Calculated properties

Formula  Symmetry  Case  Theory  Result
C12H6O4S4  P21/c  -  HSE06  calculated band-gap energy 1.73 eV
BiIn3S6  P21/m  valence-band holes  r²SCAN + SOC  maximum S²σ/τ at 300 K 5.6 ×10¹⁰ W/(m K² s)
gamma-Au9In4  -  under biaxial strain of +3% in the (001) plane, other dimensions fixed  PET-OMat-S (machine-learned potential)  strain energy 17.04 meV/atom; mean biaxial stress (tension positive) 4.067 GPa
Ti4CoPd3  P4/mmm  -  r²SCAN  lightness (L*) 74; color coordinate a* 5; CIE b* 1; chroma C* 5